Computed values

We ran HSE on K8Co3O8 (C2/m) and found that its theoretical bandgap energy is 3.09 eV.
We ran HSE on orthorhombic Sr(ClO₄)₂·9H₂O (Cmcm, no. 63) and found that its theoretical bandgap energy is 7.52 eV.